We ran r2SCAN+rVV10 on monoclinic C₃H₈N₂S₂ (P2₁/c, no. 14) and found that its distance to the next valence band is 0.00 eV. We ran r2SCAN+rVV10 on orthorhombic vanadium(V) oxyfluoride (P2₁2₁2₁, no. 19) and found that its distance to the next valence band is 0.00 eV.